DFT results

Formula, Method, Unit-cell volume (Z = 4) [Å³]
perovskite GdTiO3, r²SCAN+rVV10, 232.8